DFT results

Q: What does r2SCAN give for Mg2Co3Ga (R-3m, no. 166)?
A: The elastic constant C13 is 53.42 GPa, the elastic constant C33 is 233.9 GPa, the elastic constant C44 is 54.84 GPa, the largest spin moment on one atom is 1.609 μB, the Poisson's ratio (Hill average) is 0.257 and the longitudinal speed of sound in a polycrystal is 5.948 km/s.